r2SCAN+rVV10 run on O9Se3W (Cc, No. 9) finished: rigid-layer exfoliation energy = 39.8 meV/Å², bulk interlayer spacing = 6.25 Å, shortest interatomic distance between layers = 2.66 Å